{"formula": "Y2Pt4Al5", "sg": "Fmmm", "xc": "r²SCAN", "remark": "metallic, and in good metals electrons carry most of the heat", "Pugh's ductility index (B/G)": 2.10, "longitudinal sound velocity vL [km s⁻¹]": 4.95, "shear sound velocity [km s⁻¹]": 2.67, "vm [km s⁻¹]": 2.98, "Debye temperature θD [K]": 338, "minimal lattice thermal conductivity (k_min) [W m⁻¹ K⁻¹]": 0.83}
{"formula": "MgCoF5", "sg": "C2/c", "xc": "HSE06", "optical permittivity ε_opt": 2.32, "refractive index n": 1.52, "Δn": 0.071, "optical reflectivity at photon energies below Eg": 0.043, "electronic contribution to the polarizability [Å³ per formula unit]": 6.10}
{"formula": "Y2VO5", "sg": "C2/c", "case": "In_V center, 1 out of 4", "xc": "GW (G₀W₀@r2SCAN)", "calculated HOMO-LUMO gap [eV]": 2.327}
{"formula": "FeRhPt6", "sg": "P4/mmm", "xc": "r2SCAN with spin–orbit coupling", "m_orb(Fe) for M ∥ c [μ_B]": 0.048, "m_orb(Rh) for M ∥ c [μ_B]": 0.017, "mL(Fe) with spins along the a direction [μ_B]": 0.075, "mL(Rh) with spins along the a direction [μ_B]": 0.038}